Calculated properties

We ran r²SCAN+U+rVV10 on UVI6 (C2/m, no. 12) and found that its hull distance is 3 meV/atom, its D_calc is 5.39 g cm⁻³ and its heat of formation with spin-orbit effects included is -0.932 eV/atom.
When silver zinc tin sulfide (I-4, no. 82) is calculated with r²SCAN+D3(BJ)-ATM, the calculated minimum direct band gap is 0.975 eV.
When antimony(III) selenide (P-3m1, no. 164) (temperature: 600, bands: hse06) is calculated with Boltzmann transport with scattering in proportion to the density of states (r²SCAN's bands fitted to HSE06's, with spin-orbit coupling), the Seebeck coefficient α (no doping, 600 K, 1/τ ∝ DOS) is -207 μV K⁻¹.
We ran MVS on the MgScZr2(110) surface (P4mm, no. 99) (6.7 Å film) and found that its average DOS within approximately ±0.2 eV of the Fermi level is 1.193 states/eV per atom.
We ran r²SCAN+rVV10 on C24H18N6O2 (P-1) and found that its NN H–N separation is 1.02 Å, its NN C–H separation is 1.08 Å, its NN C–O separation is 1.23 Å, its closest N–N contact distance is 1.26 Å, its NN C–N separation is 1.33 Å and its closest C–C contact distance is 1.38 Å.
When Ti3C2V (P63/mmc) is calculated with SevenNet-0 (machine-learned potential), the lowest q = 0 optical phonon frequency ν_opt (minus sign if imaginary) is 31.60 cm^-1.
We ran r2SCAN on strontium stannate (C2/m, no. 12) and found that its hull distance is 124 meV/atom, its cohesive energy is 5.07 eV/atom, its D_calc is 5.67 g cm⁻³ and its heat of formation with spin-orbit effects included is -2.353 eV/atom. When SrSnO3 (orthorhombic, Pnma) is measured, the density is 6.56 g/cm³ (powder, X-ray density).
We ran r²SCAN+rVV10 on Cs3Zr2Cl9 (P63/mmc, no. 194) and found that its hull distance is 7 meV/atom, its cohesive energy is 4.18 eV/atom and its D_calc is 3.58 g cm⁻³.
When Tb3ReO7 (Amm2, no. 38) is calculated with r2SCAN, the spacing between the uppermost valence band and the next one of like spin is 0.21 eV.
We ran HSE06 on a neutral In-on-Hf antisite in HfMn4In (F-43m) (24-atom cell) (remark: doubtful) and found that its net spin magnetisation per cell is 54.39 μ_B.
When Ti7Ga3 (C2/m, no. 12) is calculated with r2SCAN, the elastic stiffness constant C46 is 2.8 GPa.
We ran r2SCAN on EuNpO4 (C2/c) and found that its magnitude of the spin contribution to the europium magnetic moment in the presence of SOC is 6.03 μ_B, its magnitude of the spin contribution to the neptunium magnetic moment in the presence of SOC is 1.53 μ_B and its total spin mag. moment incl. SO coupling is 7.85 μB per formula unit.
When palmierite-type barium orthovanadate is calculated with r2SCAN, the D_calc is 5.16 g cm⁻³, the energy relative to competing phases is -141 meV/atom and the cohesive energy is 6.08 eV/atom. When it is measured, the density is 5.2 g/cm³ (Sr3(PO4)2 type, single crystal, X-ray density, X-ray diffraction).
We ran r2SCAN on V2WFe (Pmma, no. 51) and found that its calculated band gap with SOC is 0.00 eV.
We ran PET-OMAD, anharmonic (SCPH), on a structure that the potential relaxed and DFT didn't on Ag2Mg5Cd3Br18 (P321) (temperature: 300) and found that its MLIP-based SCPH lowest static phonon frequency of the superlattice at 300 K is 15 cm^-1, its static-limit frequency of the lowest-lying mode that doubles the unit cell, from SCPH at 300 K with a machine-learned force field is 15 cm^-1, its static SCPH frequency of the lowest zone-center optical mode (when polar) at 300 K using an MLIP is 29 cm^-1, its lattice anharmonicity σ for thermal plus zero-point displacements at 300 K by SCPH with a machine-learning force field is 0.36, its vibrational free energy F_vib at T = 300 K (SCPH, ML potential) is -54.7 meV/atom and its onset temperature of phonon stability (SCPH, ML potential) is 0.0 K.
When AgAu4 (I4/m, no. 87) is calculated with r2SCAN, the unscreened plasma energy of the conduction electrons is 8.16 eV, the lowest unscreened intraband plasma energy over electric-field directions is 8.05 eV, the negative of the ratio of the real to the imaginary part of the permittivity at 633 nm is 6.1, the solar absorptance of an opaque sample is 19 %, the daylight transmission at 10 nm thickness is 62 % and the width of the photon-energy range with hyperbolic dispersion is 0.00 eV.
We ran r2SCAN on MoP2 (C2/m) and found that its wavelength of the reflectance dip is 730 nm and its dip reflectance is 40 %.
When the interface between Ti2AlC and Ga2AsP(110) is calculated with r2SCAN, the interfacial energy γ is -0.26 J/m².
When SrPuH2Cl8 (C2/m, no. 12) is calculated with r²SCAN+rVV10, the hole effective mass at 9° from [101] is 5.0 m₀, the hole effective mass at 3° from [10−1] is 11 m₀ and the effective mass of holes in the b direction is 15 m₀.
We ran r²SCAN+rVV10 on C36H34N2 (P-1, no. 2) and found that its me* is 17.00 m₀.
When Zn(O2)F2 (P2/c, no. 13) is calculated with r²SCAN+rVV10, the elastic stiffness constant C46 is -1.5 GPa.
We ran r2SCAN on SrBiO3 (R-3) and found that its D_calc is 7.30 g cm⁻³.
When KHgF3(100) deposited on tetragonal GeO2(100) is calculated with r²SCAN+rVV10, the work of separation is 1.08 J/m², the d_min (film–substrate) is 1.77 Å and the dipole-induced potential shift at the interface is -0.955 eV.
We ran r2SCAN on La2Pd3CuGa4 (P-4m2, no. 115) and found that its Bader partial charge averaged over La sites is 1.59 e, its Bader partial charge averaged over Pd sites is -1.02 e, its Bader partial charge averaged over Cu sites is -0.39 e and its Bader partial charge averaged over Ga sites is 0.07 e.
When InGeSbO6 (P42nm, no. 102) is calculated with r2SCAN, the me* is 0.23 m₀.
We ran PBEsol on neutral Ni on the Ga site in Sc2NiGa (P4/mmm, no. 123) (32-atom cell, from the pure elements) and found that its ΔEf is 0.50 eV.
We ran r²SCAN+rVV10 on KNb6Se8 (P-3, no. 147) and found that its total magnetic moment per atom is 0.00 μB per atom.
We ran r2SCAN on Sr2InNbO6 (P21/c, no. 14) and found that its me* along b is 1.4 m₀, its conduction-band effective mass at 14° from the c axis is 1.6 m₀ and its effective electron mass at 14° to the a* axis is 3.1 m₀.
We ran r²SCAN+rVV10 on Li8Ge (I4/mmm) and found that its average DOS within approximately ±0.2 eV of the Fermi level is 0.290 states/eV per atom.
When p-type transport in BaAu2SnS4 (I222, no. 23) is calculated with HSE06 + spin-orbit coupling, the Seebeck coefficient S at T = 900 K and doping concentration 1e+18 cm⁻³ is 569 μV K⁻¹, the Seebeck coefficient S at T = 900 K and doping concentration 1e+19 cm⁻³ is 372 μV K⁻¹, the Seebeck coefficient S at T = 900 K and doping concentration 1e+20 cm⁻³ is 184 μV K⁻¹ and the Seebeck coefficient S at T = 900 K and doping concentration 1e+21 cm⁻³ is 49 μV K⁻¹.
We ran LDA on Sc5Co4Ge (P4/mmm, no. 123) (remark: doubtful) and found that its lowest q = 0 optical phonon frequency ν_opt (minus sign if imaginary) is 60.07 cm^-1.
When TiTa2W3 (P2/m, no. 10) is calculated with MACE-MPA-0 (machine-learned potential), the lowest q = 0 optical phonon frequency ν_opt (minus sign if imaginary) is 92.09 cm^-1.